{"compound": "MnSi(BO3)2", "space_group": "R-3", "method": "r2SCAN+U", "average Mn vibrational frequency ωav [cm-1]": 179, "average Si vibrational frequency ωav [cm-1]": 496, "average B vibrational frequency ωav [cm-1]": 915, "average O vibrational frequency ωav [cm-1]": 572}
{"compound": "Ti5TaC6", "space_group": "No. 12", "method": "DFT-r2SCAN", "average Ti vibrational frequency ωav [cm-1]": 299, "average Ta vibrational frequency ωav [cm-1]": 165, "average C vibrational frequency ωav [cm-1]": 598}
{"compound": "phosphenic fluoride (PO2F)", "space_group": "No. 19", "method": "r2SCAN+rVV10", "average P vibrational frequency ωav [cm-1]": 637, "average O vibrational frequency ωav [cm-1]": 531, "average F vibrational frequency ωav [cm-1]": 387}
{"compound": "Ba3Y2Cu2PtO10", "space_group": "No. 12", "method": "DFT-r2SCAN", "average Ba vibrational frequency ωav [cm-1]": 104, "average Y vibrational frequency ωav [cm-1]": 193, "average Cu vibrational frequency ωav [cm-1]": 211, "average Pt vibrational frequency ωav [cm-1]": 198, "average O vibrational frequency ωav [cm-1]": 388}
{"compound": "magnesium orthosilicate (Mg2SiO4)", "space_group": "No. 164", "method": "DFT-r2SCAN", "average Mg vibrational frequency ωav [cm-1]": 325, "average Si vibrational frequency ωav [cm-1]": 588, "average O vibrational frequency ωav [cm-1]": 510}
{"compound": "NiTi4S8", "space_group": "No. 12", "method": "DFT-r2SCAN", "average Ni vibrational frequency ωav [cm-1]": 135, "average Ti vibrational frequency ωav [cm-1]": 201, "average S vibrational frequency ωav [cm-1]": 266}
{"compound": "chromium sesquisulfide (Cr2S3)", "space_group": "No. 11", "method": "DFT-r2SCAN", "average Cr vibrational frequency ωav [cm-1]": 226, "average S vibrational frequency ωav [cm-1]": 271}
{"compound": "Ti2VC2", "space_group": "No. 12", "method": "DFT-r2SCAN", "average Ti vibrational frequency ωav [cm-1]": 290, "average V vibrational frequency ωav [cm-1]": 263, "average C vibrational frequency ωav [cm-1]": 601}
{"compound": "LiCrMo2O8", "space_group": "No. 2", "method": "r2SCAN+U", "average Li vibrational frequency ωav [cm-1]": 293, "average Cr vibrational frequency ωav [cm-1]": 314, "average Mo vibrational frequency ωav [cm-1]": 290, "average O vibrational frequency ωav [cm-1]": 451}
{"compound": "Mn3CrS6", "space_group": "No. 148", "method": "DFT-r2SCAN", "average Mn vibrational frequency ωav [cm-1]": 186, "average Cr vibrational frequency ωav [cm-1]": 190, "average S vibrational frequency ωav [cm-1]": 219}
{"compound": "Cu2HgGeTeSe3", "space_group": "Cm", "method": "r2SCAN+rVV10", "average Cu vibrational frequency ωav [cm-1]": 122, "average Hg vibrational frequency ωav [cm-1]": 59, "average Ge vibrational frequency ωav [cm-1]": 185, "average Te vibrational frequency ωav [cm-1]": 121, "average Se vibrational frequency ωav [cm-1]": 153}
{"compound": "TmBi2O4I", "space_group": "No. 123", "method": "DFT-r2SCAN", "average Tm vibrational frequency ωav [cm-1]": 119, "average Bi vibrational frequency ωav [cm-1]": 114, "average O vibrational frequency ωav [cm-1]": 388, "average I vibrational frequency ωav [cm-1]": 74}
{"compound": "Ba2Co(SeO3)2Cl2", "space_group": "No. 58", "method": "r2SCAN+U", "average Ba vibrational frequency ωav [cm-1]": 90, "average Co vibrational frequency ωav [cm-1]": 187, "average Se vibrational frequency ωav [cm-1]": 254, "average Cl vibrational frequency ωav [cm-1]": 146, "average O vibrational frequency ωav [cm-1]": 416}
{"compound": "PrRuSi2", "space_group": "No. 11", "method": "DFT-r2SCAN", "average Pr vibrational frequency ωav [cm-1]": 117, "average Ru vibrational frequency ωav [cm-1]": 189, "average Si vibrational frequency ωav [cm-1]": 299}
{"compound": "rock-salt lead selenide", "space_group": "No. 225", "method": "r2SCAN+rVV10", "average Pb vibrational frequency ωav [cm-1]": 58, "average Se vibrational frequency ωav [cm-1]": 107}
{"compound": "CoO2", "space_group": "C2/m", "method": "r2SCAN+U+rVV10", "average Co vibrational frequency ωav [cm-1]": 348, "average O vibrational frequency ωav [cm-1]": 509}
{"compound": "Tl2GeS3", "space_group": "No. 2", "method": "r2SCAN+rVV10", "average Tl vibrational frequency ωav [cm-1]": 41, "average Ge vibrational frequency ωav [cm-1]": 206, "average S vibrational frequency ωav [cm-1]": 213}
{"compound": "K2S2O5", "space_group": "No. 11", "method": "DFT-r2SCAN", "average K vibrational frequency ωav [cm-1]": 121, "average S vibrational frequency ωav [cm-1]": 526, "average O vibrational frequency ωav [cm-1]": 433}
{"compound": "ZnPdScO4", "space_group": "No. 15", "method": "DFT-r2SCAN", "average Zn vibrational frequency ωav [cm-1]": 177, "average Pd vibrational frequency ωav [cm-1]": 210, "average Sc vibrational frequency ωav [cm-1]": 268, "average O vibrational frequency ωav [cm-1]": 432}
{"compound": "ZnIn2TeSe3", "space_group": "P1", "method": "r2SCAN+rVV10", "average Zn vibrational frequency ωav [cm-1]": 140, "average In vibrational frequency ωav [cm-1]": 123, "average Te vibrational frequency ωav [cm-1]": 110, "average Se vibrational frequency ωav [cm-1]": 144}
{"compound": "BaHfSe3", "space_group": "No. 2", "method": "r2SCAN+rVV10", "average Ba vibrational frequency ωav [cm-1]": 61, "average Hf vibrational frequency ωav [cm-1]": 103, "average Se vibrational frequency ωav [cm-1]": 134}
{"compound": "HoPO4", "space_group": "I41/amd", "method": "DFT-r2SCAN", "average Ho vibrational frequency ωav [cm-1]": 148, "average P vibrational frequency ωav [cm-1]": 655, "average O vibrational frequency ωav [cm-1]": 521}
{"compound": "Ba2CaCuMn2F14", "space_group": "C2/c", "method": "r2SCAN+U", "average Ba vibrational frequency ωav [cm-1]": 93, "average Ca vibrational frequency ωav [cm-1]": 224, "average Cu vibrational frequency ωav [cm-1]": 215, "average Mn vibrational frequency ωav [cm-1]": 309, "average F vibrational frequency ωav [cm-1]": 278}
{"compound": "BiCdSe2I", "space_group": "No. 12", "method": "r2SCAN+rVV10", "average Bi vibrational frequency ωav [cm-1]": 73, "average Cd vibrational frequency ωav [cm-1]": 84, "average Se vibrational frequency ωav [cm-1]": 134, "average I vibrational frequency ωav [cm-1]": 75}
{"compound": "Cr4SiSe8", "space_group": "No. 216", "method": "DFT-r2SCAN", "phonon band center [cm-1]": 186, "Debye characteristic temperature from the first moment of the phonon spectrum [K]": 358, "largest frequency gap in the phonon band structure [cm-1]": 49, "ZPE [meV/atom]": 34.7, "specific heat capacity at constant volume cV (T = 298 K) [kJ/(kg K)]": 0.346}
{"compound": "BaSnS2", "space_group": "No. 6", "method": "r2SCAN+rVV10", "average Ba vibrational frequency ωav [cm-1]": 92, "average Sn vibrational frequency ωav [cm-1]": 103, "average S vibrational frequency ωav [cm-1]": 197}
{"compound": "perovskite calcium ruthenium trioxide", "measured": "Debye temperature = 370 K (calorimetric, from low-temperature T^3 term, 3 to 10 K)", "method": "DFT-r2SCAN", "phonon band center [cm-1]": 328, "Debye characteristic temperature from the first moment of the phonon spectrum [K]": 630, "largest frequency gap in the phonon band structure [cm-1]": 0, "ZPE [meV/atom]": 61.0, "specific heat capacity at constant volume cV (T = 298 K) [kJ/(kg K)]": 0.527}
{"compound": "Nb7B6C3", "space_group": "No. 65", "method": "DFT-r2SCAN", "average Nb vibrational frequency ωav [cm-1]": 219, "average B vibrational frequency ωav [cm-1]": 598, "average C vibrational frequency ωav [cm-1]": 579}
{"compound": "Bi2ZnCoO6", "space_group": "No. 146", "method": "r2SCAN+U", "phonon band center [cm-1]": 303, "Debye characteristic temperature from the first moment of the phonon spectrum [K]": 581, "largest frequency gap in the phonon band structure [cm-1]": 25, "ZPE [meV/atom]": 56.3, "specific heat capacity at constant volume cV (T = 298 K) [kJ/(kg K)]": 0.319}
{"compound": "CaBi2HfO6", "space_group": "R3", "method": "DFT-r2SCAN", "average Ca vibrational frequency ωav [cm-1]": 245, "average Bi vibrational frequency ωav [cm-1]": 99, "average Hf vibrational frequency ωav [cm-1]": 155, "average O vibrational frequency ωav [cm-1]": 372}
{"compound": "sodium thioantimonite (Na3SbS3)", "space_group": "No. 198", "method": "DFT-r2SCAN", "average Na vibrational frequency ωav [cm-1]": 136, "average Sb vibrational frequency ωav [cm-1]": 123, "average S vibrational frequency ωav [cm-1]": 188}
{"compound": "potassium dodecahydrododecaborate (K2B12H12)", "space_group": "No. 202", "method": "DFT-r2SCAN", "average K vibrational frequency ωav [cm-1]": 92, "average B vibrational frequency ωav [cm-1]": 721, "average H vibrational frequency ωav [cm-1]": 1382}